Computed values

Formula  Theory  Remark  Result
WSSe monolayer (Se side down)/Ag (110) interface  r²SCAN+rVV10 with HSE06 band edges  this method failed a lab check: a barrier's change between two contacts, against spectra  n-type Schottky barrier height 0.612 eV; p-type Schottky barrier height 1.32 eV
P63/mmc Tb(10-11) on Pnma Ca3SiO(001)  r²SCAN+rVV10 with HSE06 band edges  this method failed a lab check: a barrier's change between two metals on one substrate; 4f levels left out  n-type Schottky barrier height 0.50 eV; p-type Schottky barrier height 0.05 eV
amorphous Ta0.9Al0.1O2.06N0.23 on GaN  r²SCAN with hybrid band edges  a learned potential made the glass; this method failed a lab check: barrier for electrons  conduction band discontinuity (insulator minus the semiconductor) 1.093 eV
GaP (100) with a PtGe₂ overlayer  r²SCAN with HSE06 band edges  this method failed a lab check: a barrier's change between two contacts on one III–V crystal; this method failed a lab check: a barrier's change between two nitrides or other such compounds on Si or Ge  n-type Schottky barrier height 1.45 eV; p-type Schottky barrier height 0.79 eV
amorphous Y0.9Al0.1O1.5 on GaAs  r²SCAN with hybrid band edges, after melting in r²SCAN  this method failed its lab check  conduction band discontinuity (insulator minus the semiconductor) 1.904 eV; valence band discontinuity (barrier for holes from the semiconductor into the insulator) 2.707 eV
Si (111) with a MoSi₂ overlayer, with interfacial Se  r²SCAN with HSE06 band edges  this method failed its lab check  n-type Schottky barrier height 0.43 eV; p-type Schottky barrier height 0.69 eV